First-principles data

- ScHSe (P-6m2), temperature: 300, grain: 20: hybrid DFT (HSE06) component of the lattice thermal conductivity tensor along c at 300 K (DFT-HSE06, BTE) 19.61 W/(m K)
- BeGa2O4 (beryllium gallium oxide) (I-42d), temperature: 300: hybrid DFT (HSE06) component of the lattice thermal conductivity tensor along c at 300 K (DFT-HSE06, BTE) 27.20 W/(m K)
- La2SeS2 (P-3m1), temperature: 300: HSE06+D3 component of the lattice thermal conductivity tensor along c at 300 K (DFT-HSE06, BTE) 5.01 W/(m K)
- ordered Mg0.2Zn0.8Te (I-4), temperature: 300: hybrid DFT (HSE06) component of the lattice thermal conductivity tensor along c at 300 K (DFT-HSE06, BTE) 13.95 W/(m K)
- BeB2CN4 (Pmn21), temperature: 300: hybrid DFT (HSE06) component of the lattice thermal conductivity tensor along c at 300 K (DFT-HSE06, BTE) 529.28 W/(m K)
- BaW2O4(PO4)2 (P21/c), temperature: 300: hybrid DFT (HSE06) component of the lattice thermal conductivity tensor along c at 300 K (DFT-HSE06, BTE) 2.02 W/(m K)